Computed values

We ran DFT-r2SCAN on Co3Ge (P63/mmc) and found that its Weiss temperature is 896 K.
When VNiK2S4 (Fddd) is calculated with DFT-r2SCAN, the Weiss temperature is -0.67 K.